Compound, Space group, Theory, Remark, Magnetic moment [μB per formula unit]
rhombohedral FeInO3, R3m, r²SCAN+U, -, 0.00
monoclinic Ni2Ir, C2/m, DFT (r2SCAN), -, 2.1
Be31CoO32, Fmm2, r²SCAN0, the magnetic order is undecided, 3.00
RbVBr3, P63/mmc, rSCAN, other calculations of this phase find no net moment, 3.0
PuCoC2, Amm2, HSEsol, other calculations of this phase find no net moment, 5.00
monoclinic TlV5Se8, Cm, DFT (r2SCAN), -, 10.00
triclinic Ag3SF, P-1, r²SCAN+rVV10, -, 0.00
monoclinic AgFe3F10, Cc, DFT (r2SCAN), -, 0.00